Simulation summary

Q: What does r²SCAN give for orthorhombic TiSe (titanium monoselenide) in Pnma?
A: The nearest neighbours (Ti–Se) is 2.53 Å.